First-principles data

At the r2SCAN+rVV10 level, Ba3H4Cl (space group P-31m, #162) shows a unit-cell volume of 373.4 Å³ and a number of formula units Z of 2.